Simulation summary

1. AlTe (space group P6$_{3}$/mmc), temperature: 300, bands: hse06, carriers: electrons, doping: 19: r2SCAN's bands fitted to HSE06's (with spin-orbit coupling) E$_{CBM}$ − E$_{VBM}$ of the bands used (HSE06+SOC) 1.39 eV